| Compound | Space group | Functional | Remark | Result |
|---|---|---|---|---|
| K3TlCl4 | Pm-3m, cubic | DFT (PBEsol) | - | unit cell volume 243.4 Å³; number of atoms in the cell 8 |
| GdCl3 | Cmcm, orthorhombic | r²SCAN+rVV10 | - | unit cell volume (16 atoms) 384.3 Å³; volume per atom 24.02 Å³ |
| ZnMnP | P4/nmm | HSE06 hybrid DFT | doubtful: it relaxed to a cell whose proportions differ from the given one's by over 8% | unit cell volume 95.31 Å³; number of formula units Z 2 |
| stannite Cu2MnSnS4 | I-42m | DFT-LDA | - | unit cell volume (Z = 2) 304.5 Å³ |
| GeIn | Pm-3m, cubic | PET-OMAD-S (machine-learned potential) | - | unit cell volume (Z = 1) 43.53 Å³ |
| SrCaZn | P4/nmm | r²SCAN+D3(BJ) | - | unit cell volume 203.5 Å³; number of formula units Z 2; volume per atom 33.92 Å³ |
| AgInO(AsO4) | P-1, triclinic | r²SCAN+rVV10 | - | unit cell volume (32 atoms) 422.4 Å³ |
| In6AlP5Sb2 | R3m | DFT (PBEsol) | - | unit cell volume (hexagonal axes) 1138 Å³; number of atoms in the cell 42 |
| MgCdZn3Se5 | R3m, rhombohedral | PBE+D3 | - | unit cell volume (hexagonal axes) 749.2 Å³; number of formula units Z 3 |
| CuU3O10 | P-1, triclinic | r2SCAN meta-GGA | - | unit cell volume 205.8 Å³; number of atoms in the cell 14; volume per atom 14.70 Å³ |
| In3NP2 | P3m1, trigonal | DFT (PBE) | - | unit cell volume 137.0 Å³; number of formula units Z 1; volume per atom 22.84 Å³ |
| Be4AlC2N | P3m1, trigonal | r2SCAN meta-GGA | - | unit cell volume 61.60 Å³; number of formula units Z 1; volume per atom 7.700 Å³ |
| Pa2VN3 | Immm | r2SCAN meta-GGA | - | unit cell volume 160.7 Å³; number of atoms in the cell 12 |
| Ag2NbO3 | Pmma, orthorhombic | r2SCAN meta-GGA | - | unit cell volume (12 atoms) 174.4 Å³ |
| Ge4S2SeTe | P21/m | DFT (PBEsol) | - | unit cell volume 345.2 Å³; number of formula units Z 2 |
| LiCrO2 | Pmmn, orthorhombic | r²SCAN+U | - | unit cell volume (Z = 2) 69.92 Å³ |
| BeH(BH4) | C2, monoclinic | r2SCAN meta-GGA | - | unit cell volume (28 atoms) 241.9 Å³ |
| SnVO4 | I4_1md, tetragonal | HSE06 hybrid DFT | - | unit cell volume (24 atoms) 260.2 Å³ |
| ordered Ge1.5Si1.5N4 | R3, rhombohedral | MACE-MPA-0 (machine-learned potential) | - | unit cell volume (hexagonal axes) 450.5 Å³; number of atoms in the cell 42 |
| LiNiPO4 | R-3, rhombohedral | PET-OMat-S (machine-learned potential) | - | unit cell volume (hexagonal axes) 476.0 Å³; number of atoms in the cell 42; volume per atom 11.33 Å³ |
| Ni5Al | C2/m, monoclinic | r2SCAN meta-GGA | - | unit cell volume 130.0 Å³; number of atoms in the cell 12; volume per atom 10.83 Å³ |
| SiC | Imm2, orthorhombic | GFN1-xTB (tight binding) | - | unit cell volume (12 atoms) 154.4 Å³; volume per atom 12.87 Å³ |
| chalcopyrite AgInS2 | - | MACE-MPA-0+D3(BJ) (machine-learned potential) | - | unit cell volume (Z = 4) 389.7 Å³ |
| L10 PdPt | P4/mmm, tetragonal | EAM (force field) | - | unit cell volume 29.49 Å³; number of formula units Z 1 |
| Sr4Zn2N2AsP | Pm | PET-OMAD-S (machine-learned potential) | - | unit cell volume 215.7 Å³; number of atoms in the cell 10 |
| Al2SnBr6 | R3, rhombohedral | rev-vdW-DF2 | - | unit cell volume (hexagonal axes) 885.8 Å³; number of atoms in the cell 27 |
| NaSnClF2 | P21/m | r2SCAN meta-GGA | - | unit cell volume (10 atoms) 191.4 Å³ |
| MgGeP2 | P-4m2, tetragonal | optB86b-vdW | - | unit cell volume (4 atoms) 89.44 Å³ |
| LiBaInCl6 | P312 | r2SCAN meta-GGA | - | unit cell volume 253.3 Å³; number of formula units Z 1 |
| Zn3SiAl | P6_3mc, hexagonal | PET-OMat-S (machine-learned potential) | doubtful: it relaxed to a cell whose proportions differ from the given one's by over 8% | unit cell volume 155.0 Å³; number of atoms in the cell 10 |
| K2TaAsO6 | Fm-3m, cubic | PET-OMAD-S (machine-learned potential) | - | unit cell volume 461.0 Å³; number of atoms in the cell 40; volume per atom 11.53 Å³ |
| Ta2NbRe4 | C2/m, monoclinic | r²SCAN-L | - | unit cell volume 225.8 Å³; number of atoms in the cell 14 |